Computed values

DFT-r2SCAN gives SrSO4 in P21/c a Pugh ratio (K/G) of 1.98, a longitudinal speed of sound of 5.40 km s⁻¹, a shear-wave speed cs of 2.96 km s⁻¹, a mean acoustic wave velocity of 3.30 km s⁻¹, a Debye temperature TD of 415 K and a lower limit of lattice thermal conductivity of 1.1 W m⁻¹ K⁻¹. In the lab, SrSO4 (celestite, Pnma) shows a longitudinal speed of sound of 5280 m/s and a transverse speed of sound of 2.33 km/s (isotropic polycrystalline average).

DFT-r2SCAN gives Li2Y2FeS5 in I4/mmm a maximum local magnetic moment of 3.42 μB, a magnetization of 0.00 T, a magnitude of the spin polarisation of the Fermi-level density of states of 0.00 % and an energy gain of the FM state over the most stable alternative spin configuration of -113 meV per magnetic atom.

DFT-r2SCAN gives LiSi2B in P4_2/nmc (at a temperature of 300 K) an a-axis phonon thermal conductivity κph of 14 W m⁻¹ K⁻¹, a κ_lat (b axis) of 14 W m⁻¹ K⁻¹ and a lattice thermal conductivity along the c axis of 14 W m⁻¹ K⁻¹.

r2SCAN+rVV10 gives non-crystalline HfO2–La2O3–SrO–Al2O3 (40 mol% HfO2, 15.5 mol% La2O3, 31 mol% SrO, 13.5 mol% Al2O3) (remark: a learned potential made the glass) a density d of 6.18 g/cc.